Within DFT (r2SCAN), the 193Ir Mössbauer spectrum of Ca2MgIr4Ge3 (P-4m2) is found to have a ⟨δ⟩ relative to Ir metal of 0.33 mm/s.